First-principles data

- Ca5Ir3O12 in #189: r²SCAN unsigned on-site spin magnetic moment (Ir, w/ SOC) 0.65 Bohr magnetons, net spin moment μS from a spin-orbit calculation 1.49 μB per formula unit
- Ac4CoCl5 in Immm: r²SCAN+rVV10 unsigned on-site spin magnetic moment (Co, w/ SOC) 1.00 Bohr magnetons
- PbEuCu2F8 in #97: r²SCAN unsigned on-site spin magnetic moment (Eu, w/ SOC) 6.29 Bohr magnetons, unsigned on-site spin magnetic moment (Cu, w/ SOC) 0.59 Bohr magnetons, net spin moment μS from a spin-orbit calculation 4.98 μB per formula unit
- MgMnSn in P4/nmm: r²SCAN unsigned on-site spin magnetic moment (Mn, w/ SOC) 3.88 Bohr magnetons
- perovskite CrPuO3: r²SCAN+U unsigned on-site spin magnetic moment (Cr, w/ SOC) 2.36 Bohr magnetons, unsigned on-site spin magnetic moment (Pu, w/ SOC) 4.27 Bohr magnetons
- TaFeZn in #166: r²SCAN unsigned on-site spin magnetic moment (Fe, w/ SOC) 2.28 Bohr magnetons
- Na2US3 in #12: r²SCAN unsigned on-site spin magnetic moment (U, w/ SOC) 1.79 Bohr magnetons, net spin moment μS from a spin-orbit calculation 1.88 μB per formula unit
- K2CePuO4 in #10: r²SCAN+U unsigned on-site spin magnetic moment (Ce, w/ SOC) 0.94 Bohr magnetons, unsigned on-site spin magnetic moment (Pu, w/ SOC) 4.23 Bohr magnetons, net spin moment μS from a spin-orbit calculation 5.85 μB per formula unit